DFT results

ordered W0.5Mo0.5 in No. 12 | EAM (force field) | unit-cell volume: 252.8 Å³ | number of atoms in the cell: 16
C2 Pb3 Zr4 in No. 156 | DFT-r2SCAN | volume of the unit cell: 179.9 Å³ | number of atoms in the cell: 9
Au1 Cu3 Zn4 in No. 123 | DFT-PBEsol | unit-cell volume (8 atoms): 104.6 Å³
In1 Y1 Zn4 in No. 65 | DFT-r2SCAN | volume of the unit cell (12 atoms): 218.6 Å³
Ni1 Pt3 Zn2 in No. 123 | DFT-r2SCAN | volume of the conventional unit cell (6 atoms): 82.86 Å³
Cs2 F4 Pd1 in No. 123 | r2SCAN+rVV10 | unit cell volume (Z = 1): 165.7 Å³
La2 S1 Se2 in No. 71 | DFT-PBEsol | cell volume V: 326.2 Å³ | number of formula units Z: 2
S6 Sn4 Ti1 in No. 9 | r2SCAN+rVV10 | cell volume: 1188 Å³ | number of atoms in the cell: 44
C1 Si3 in No. 166 | PET-OMat-S (machine-learned potential) | unit cell volume (hexagonal axes): 357.7 Å³ | number of atoms in the cell: 24
Ni2MnIn in Fm-3m | DFT-r2SCAN | unit-cell volume: 218.9 Å³ | number of atoms in the cell: 16 | volume per atom: 13.68 Å³
BaAgHgAlS4 in I-4 | DFT-HSE06 | unit cell volume (Z = 2): 385.9 Å³ | volume per atom: 24.12 Å³
Ru5 Si4 Ti1 in No. 123 | DFT-PBEsol | cell volume V: 126.7 Å³ | number of formula units Z: 1 | volume per atom: 12.67 Å³